{"formula": "FeNi2LiO4", "sg": "P4/mmm", "xc": "r2SCAN+U", "unit-cell volume (8 atoms) [Å³]": 70.80, "volume per atom [Å³]": 8.850}
{"formula": "Ag2ZnSiS4", "sg": "Pc", "xc": "DFT (PBEsol)", "volume of the conventional unit cell (16 atoms) [Å³]": 323.8, "volume per atom [Å³]": 20.24}
{"formula": "Li3CN5", "sg": "Cm", "xc": "r2SCAN meta-GGA", "volume of the unit cell (18 atoms) [Å³]": 210.4}
{"formula": "Ni6PdPt5", "sg": "Immm", "xc": "DFT (PBEsol)", "cell volume (24 atoms) [Å³]": 307.2}
{"formula": "GaRu2Sc3", "sg": "P4/mmm", "xc": "DFT (PBEsol)", "volume of the conventional unit cell [Å³]": 100.2, "number of atoms in the cell": 6}
{"formula": "CdP8N14", "sg": "Cmce", "xc": "r2SCAN+rVV10", "volume of the conventional unit cell (Z = 4) [Å³]": 1002}
{"formula": "Sn4Cu2Fe", "sg": "I4/mmm", "xc": "r2SCAN meta-GGA", "unit cell volume [Å³]": 261.5, "number of atoms in the cell": 14, "volume per atom [Å³]": 18.68}
{"formula": "Zn4CO", "sg": "P1", "xc": "r2SCAN meta-GGA", "unit cell volume (72 atoms) [Å³]": 972.7, "volume per atom [Å³]": 13.51}
{"formula": "HgNaPS4", "sg": "I-4", "xc": "HSE06 hybrid DFT", "volume of the unit cell (Z = 2) [Å³]": 378.5, "volume per atom [Å³]": 27.04}
{"formula": "Y2Ru2BeB3", "sg": "P21", "xc": "r2SCAN meta-GGA", "cell volume (16 atoms) [Å³]": 206.2, "volume per atom [Å³]": 12.89}
{"formula": "SmAg2Ge2", "sg": "I4/mmm", "xc": "DFT (PBEsol)", "unit cell volume [Å³]": 198.3, "number of atoms in the cell": 10}
{"formula": "Hf2LaSrN4", "sg": "R-3m", "xc": "r2SCAN meta-GGA", "unit cell volume (hexagonal axes) [Å³]": 342.7, "number of formula units Z": 3}
{"formula": "ReTa5Cs6OCl4F30", "sg": "P1", "xc": "r2SCAN+rVV10", "unit-cell volume [Å³]": 901.5, "number of atoms in the cell": 47, "volume per atom [Å³]": 19.18}
{"formula": "AuAl2", "sg": "P-3m1", "xc": "AM05", "cell volume (Z = 1) [Å³]": 49.60}
{"formula": "BaGe2S5", "sg": "P31m", "xc": "HSEsol", "volume of the conventional unit cell (8 atoms) [Å³]": 191.0}
{"formula": "Pt2GeSn", "sg": "Amm2", "xc": "r2SCAN meta-GGA", "unit cell volume [Å³]": 150.4, "number of formula units Z": 2, "volume per atom [Å³]": 18.80}